Simulation summary

NiPtGeO6 [P-31c, no. 163], at T = 600 K
functional: r2SCAN+U
remark: metallic, and in good metals electrons carry most of the heat; the lattice part leaves out scattering by electrons, so may be too high
lattice thermal conductivity along the a axis within a single 100 nm grain: 4.8 W/m-K
κ_L along b in a single 100 nm grain: 4.8 W/m-K
κ_L along c in a single 100 nm grain: 2.8 W/m-K

Mn5O8 [C2/m, no. 12], at T = 600 K
functional: r2SCAN+U
lattice thermal conductivity along the a axis within a single 100 nm grain: 3.8 W/m-K
κ_L along b in a single 100 nm grain: 5.5 W/m-K
κ_L along c in a single 100 nm grain: 5.8 W/m-K

SrTiGeO5 [P21/c, no. 14], at T = 600 K
functional: DFT-r2SCAN
lattice thermal conductivity along the a axis within a single 100 nm grain: 2.3 W/m-K
κ_L along b in a single 100 nm grain: 2.0 W/m-K
κ_L along c in a single 100 nm grain: 2.1 W/m-K

CuBe2GaS4 [I-42m, no. 121], at T = 600 K
functional: DFT-r2SCAN
lattice thermal conductivity along the a axis within a single 100 nm grain: 5.6 W/m-K
κ_L along b in a single 100 nm grain: 5.6 W/m-K
κ_L along c in a single 100 nm grain: 3.4 W/m-K

Ti2Pd2InSb [I-42d, no. 122], at T = 600 K
functional: DFT-r2SCAN
lattice thermal conductivity along the a axis within a single 100 nm grain: 3.4 W/m-K
κ_L along b in a single 100 nm grain: 3.4 W/m-K
κ_L along c in a single 100 nm grain: 3.2 W/m-K

hafnium germanate [I41/amd, no. 141], at T = 300 K
functional: DFT-r2SCAN
lattice thermal conductivity along the a axis within a single 100 nm grain: 7.7 W/m-K
κ_L along b in a single 100 nm grain: 7.7 W/m-K
κ_L along c in a single 100 nm grain: 8.7 W/m-K

Ca2GaAlO5 [Ima2, no. 46], at T = 600 K
functional: DFT-r2SCAN
lattice thermal conductivity along the a axis within a single 100 nm grain: 2.7 W/m-K
κ_L along b in a single 100 nm grain: 2.7 W/m-K
κ_L along c in a single 100 nm grain: 2.8 W/m-K

CoMn2SiO4 [Cm, no. 8], at T = 600 K
functional: r2SCAN+U
lattice thermal conductivity along the a axis within a single 100 nm grain: 1.6 W/m-K
κ_L along b in a single 100 nm grain: 1.9 W/m-K
κ_L along c in a single 100 nm grain: 1.3 W/m-K

ZnInGaSe3S [P1, no. 1], at T = 600 K
functional: r2SCAN+rVV10
lattice thermal conductivity along the a axis within a single 100 nm grain: 1.7 W/m-K
κ_L along b in a single 100 nm grain: 1.8 W/m-K
κ_L along c in a single 100 nm grain: 2.3 W/m-K

calcium scandium oxide [Pnma, no. 62], at T = 600 K
functional: DFT-r2SCAN
lattice thermal conductivity along the a axis within a single 100 nm grain: 2.4 W/m-K
κ_L along b in a single 100 nm grain: 5.0 W/m-K
κ_L along c in a single 100 nm grain: 2.5 W/m-K

Nb2PdSe2S4 [C2/m, no. 12], at T = 300 K
functional: r2SCAN+rVV10
lattice thermal conductivity along the a axis within a single 100 nm grain: 1.1 W/m-K
κ_L along b in a single 100 nm grain: 16 W/m-K
κ_L along c in a single 100 nm grain: 5.3 W/m-K

Cu3NbTe2S2 [Cmm2, no. 35], at T = 600 K
functional: DFT-r2SCAN
lattice thermal conductivity along the a axis within a single 100 nm grain: 1.7 W/m-K
κ_L along b in a single 100 nm grain: 1.7 W/m-K
κ_L along c in a single 100 nm grain: 1.5 W/m-K

Rb2CuBr2Cl2 [Cmce, no. 64], at T = 300 K
functional: r2SCAN+rVV10
lattice thermal conductivity along the a axis within a single 100 nm grain: 0.43 W/m-K
κ_L along b in a single 100 nm grain: 0.84 W/m-K
κ_L along c in a single 100 nm grain: 0.87 W/m-K

Sb3O4F [P21/c, no. 14], at T = 600 K
functional: DFT-r2SCAN
lattice thermal conductivity along the a axis within a single 100 nm grain: 0.87 W/m-K
κ_L along b in a single 100 nm grain: 0.73 W/m-K
κ_L along c in a single 100 nm grain: 0.87 W/m-K

ordered Cs0.75Na0.25Pb [Cmcm, no. 63], at T = 300 K
functional: DFT-r2SCAN
lattice thermal conductivity along the a axis within a single 100 nm grain: 0.16 W/m-K
κ_L along b in a single 100 nm grain: 0.14 W/m-K
κ_L along c in a single 100 nm grain: 0.17 W/m-K

Mn3WO6 [R-3, no. 148], at T = 300 K
functional: r2SCAN+U
lattice thermal conductivity along the a axis within a single 100 nm grain: 1.9 W/m-K
κ_L along b in a single 100 nm grain: 1.9 W/m-K
κ_L along c in a single 100 nm grain: 1.6 W/m-K